hexagonal Mo3Ca2O8 (P6_3mc, #186) / r2SCAN+U / mean Bader basin volume (Ca): 12.6 Å³ / mean Bader basin volume (Mo): 11.6 Å³ / mean Bader basin volume (O): 14.9 Å³